| Formula | Symmetry | Case | Method | Calculated VBM–CBM gap [eV] |
|---|---|---|---|---|
| Mn2GeCl6 | C2/m, monoclinic | ↑↓↑↓ spin order | optB86b-vdW+U | 3.34 |
| Ti3SnN | Cmcm, orthorhombic | - | HSE06 | 0.00 |
| Tl2Ta2O7 | Fd-3m, cubic | - | HSE06 | 0.00 |
| TaNi3 | Pmmn | +2% uniaxial strain along [100] | revTPSS | 0.00 |